Formula, Symmetry, Method, Remark, Total spin moment [μB per formula unit]
AgCo8CuRu6, "P1, no. 1", GGA-PBEsol, another spin order may be lower, 12.04
Mg4TeSe3, P-43m, HSE, -, 0.00
Bi3Pt2Sn, "Pm, no. 6", r2SCAN+rVV10, -, 0.00
CrPt5, "P4/mmm, no. 123", GGA-PBEsol, -, 0.42
LiHg2ScO4, C2/m, r²SCAN, -, 0.00
AgNiSe4, "P2/c, no. 13", r²SCAN, -, 0.00
BiO4Y, "Pbcm, no. 57", HSE06+D3, -, 0.00
Pb5Ti6SnO18, P4mm, HSE, -, 0.00